mTASK run on MnCu14Al in P4/mmm, tetragonal (remark: another spin order may be lower) finished: magnetic moment per formula unit = 4.55 μB
r2SCAN run on Li5CSe2 in I4/m finished: total magnetic moment per formula unit = 0.00 μB
r2SCAN run on Rh2ZnSi in Fm-3m, cubic finished: magnetic moment = 0.00 μB/formula unit
r²SCAN+rVV10 run on Ag3TiTe4 in Cmmm (remark: the magnetic order is undecided) finished: magnetic moment = 0.25 μB per formula unit
HSE06 run on Fe3TlCd2 in P4/mmm, tetragonal (remark: another spin order may be lower) finished: total magnetic moment per formula unit = 8.57 μB
r²SCAN+rVV10 run on InSb2Se4Cl in C2/m, monoclinic finished: total spin moment = 0.00 μB/formula unit
r2SCAN run on ZrRuPo in F-43m finished: magnetic moment per formula unit = 0.00 μB
r2SCAN run on Co3Ir4Sb in P4/mmm finished: total spin moment = 3.42 μB/formula unit
r²SCANh run on ZnTa2O6 in Pbcn, orthorhombic finished: total magnetic moment = 0.00 μB per formula unit
PBE run on RhPS4 in C2/m, monoclinic finished: total magnetic moment = 0.00 μB per formula unit
r²SCAN+rVV10 run on Rb4Bi3UTe8 in R-3m, rhombohedral finished: total spin moment = 0.00 μB/formula unit
r2SCAN run on Ta5W17GeSb in I4mm, tetragonal finished: total magnetic moment = 0.00 μB per formula unit
r2SCAN run on Ga8BiAs7 in F-43m, cubic finished: total magnetic moment = 0.00 μB/formula unit
HSE06 run on Ca2NbO4 in Pbam, orthorhombic finished: total spin moment = 0.00 μB/formula unit
r2SCAN run on YGaWO6 in P312 finished: magnetic moment per formula unit = 0.00 μB
PBEsol run on AuNiPd2 in P3m1 (remark: another spin order may be lower) finished: total spin moment = 1.18 μB/formula unit